Pt3Ni2 in P4/m by DFT (r2SCAN) -> total magnetic moment 2.86 μB per formula unit
MgScSbTe in P4/mmm by DFT (r2SCAN) -> net moment 0.00 μB/formula unit
CaTaB4 in P6/mmm by DFT (r2SCAN) -> magnetic moment 0.00 μB/formula unit
Hg2TeSe in P-4m2 by r2SCAN+rVV10 -> magnetic moment per formula unit 0.00 μB